Calculated properties

At the LDA level, Ga₅N₂As₂Sb (R3m) shows a unit cell volume (hexagonal axes, 30 atoms) of 557.1 Å³.
At the r2SCAN level, CaPd₃PtB (P6/mmm) shows a unit cell volume (12 atoms) of 192.4 Å³.
At the r2SCAN level, Sr2Pt7Al12 (P-6) shows a unit cell volume of 362.9 Å³, a number of formula units Z of 1 and a volume per atom of 17.28 Å³.
According to PBEsol, ordered Hf₀.₅Zr₀.₅O₂ (Pmmn) has a unit cell volume (12 atoms) of 131.6 Å³.